First-principles data

Crystal; Space group; Theory; Frequency ω of the strongest infrared-active mode [cm-1]; Intensity of the strongest IR band [km/mol]; ΣI_IR [km/mol]; Frequency of the highest polar LO mode [cm-1]
potassium plumbite (K2PbO2); P-1; r2SCAN; 375; 442; 1894; 540
BaThBr6; Pmma; r2SCAN+rVV10 and r2SCAN; 102; 299; 998; 182